Calculated properties

At the PET-OMat-S (machine-learned potential) level, EuC₂ (I4/mmm) (under biaxial strain of +1% in the (001) plane) shows an energy difference ΔE with respect to the unstrained lattice of 1.534 meV per atom and an average in-plane normal stress (+ tensile, − compressive) of 1.458 GPa. According to r2SCAN, CoPtNi₂Si₄ (Pm) (uniaxially strained by -2% along [100]) (remark: doubtful) has an energy difference ΔE with respect to the unstrained lattice of 3.961 meV per atom. According to SevenNet-0 (machine-learned potential), Mn₅ZnGa₄ (P4/mmm) (under biaxial strain of +2.4% in the (001) plane) has an energy difference ΔE with respect to the unstrained lattice of 4.611 meV per atom and an average in-plane normal stress (+ tensile, − compressive) of 2.214 GPa. At the PET-OMat-S (machine-learned potential) level, MgCu2SiSe4 (Pmn21) (+2.25% shear strain between [010] and [100]) shows an energy difference ΔE with respect to the unstrained lattice of 0.770 meV per atom and a stress in shear of 0.481 GPa. At the SevenNet-l3i5 (machine-learned potential) level, Ge₆TeSe₃S₂ (P1) (-3% (001) biaxial strain, out-of-plane dimension fixed) shows an energy difference ΔE with respect to the unstrained lattice of 12.04 meV per atom and an average in-plane normal stress (+ tensile, − compressive) of -2.797 GPa. According to LDA, ilmenite-type CaSnO₃ (+2% (0001) biaxial strain, out-of-plane dimension fixed) has an energy difference ΔE with respect to the unstrained lattice of 12.19 meV per atom and an average in-plane normal stress (+ tensile, − compressive) of 7.115 GPa. According to PET-MAD-S 1.6 (machine-learned potential), Al₄PAs₂Sb (R3m) (uniaxially strained by +2% along [0001]) has an energy difference ΔE with respect to the unstrained lattice of 3.432 meV per atom and a σ (uniaxial, tension positive) of 2.346 GPa. At the GFN1-xTB (tight binding) level, ordered In₀.₅Ga₀.₅N (R3m) (under biaxial strain of -1% in the (0001) plane) shows an energy difference ΔE with respect to the unstrained lattice of 1.427 meV per atom and an average in-plane normal stress (+ tensile, − compressive) of -1.600 GPa. At the PBEsol level, cubic double perovskite Sr₂AlNbO₆ (under biaxial strain of +2% in the (111) plane) shows an energy difference ΔE with respect to the unstrained lattice of 10.32 meV per atom and an average in-plane normal stress (+ tensile, − compressive) of 7.157 GPa. At the AM05 level, MgO (Fm-3m) (+4.5% shear strain between [001] and [110]) shows an energy difference ΔE with respect to the unstrained lattice of 8.644 meV per atom and a stress in shear of 6.566 GPa. At the PET-OMat-S (machine-learned potential) level, GaAl₂P₂Sb (I-4m2) (+3% (001) biaxial strain, out-of-plane dimension fixed) shows an energy difference ΔE with respect to the unstrained lattice of 18.44 meV per atom and an average in-plane normal stress (+ tensile, − compressive) of 3.885 GPa. At the PET-OMat-S (machine-learned potential) level, Na₂CrO₄ (R-3) (+1% (0001) biaxial strain, out-of-plane dimension fixed) shows an energy difference ΔE with respect to the unstrained lattice of 0.315 meV per atom and an average in-plane normal stress (+ tensile, − compressive) of 0.296 GPa. At the rVV10 level, C₃H₆N₈ (P-1) (under biaxial strain of -1% in the (001) plane) shows an energy difference ΔE with respect to the unstrained lattice of 0.275 meV per atom and an average in-plane normal stress (+ tensile, − compressive) of -0.534 GPa. According to EAM (force field), Co₃NiCu₂ (P4mm) (under biaxial strain of -0.5% in the (001) plane) has an energy difference ΔE with respect to the unstrained lattice of 0.293 meV per atom and an average in-plane normal stress (+ tensile, − compressive) of -0.818 GPa. According to PET-MAD-S 1.6+D3(BJ) (machine-learned potential), WAlO4 (C2/m) (+3% biaxial strain in the (100) plane, other dimensions held) has an energy difference ΔE with respect to the unstrained lattice of 32.88 meV per atom and an average in-plane normal stress (+ tensile, − compressive) of 16.60 GPa. According to r2SCAN, SnPbGe₂Si₈ (P1) (+2.4% (010) biaxial strain, out-of-plane dimension fixed) has an energy difference ΔE with respect to the unstrained lattice of 15.04 meV per atom and an average in-plane normal stress (+ tensile, − compressive) of 4.154 GPa.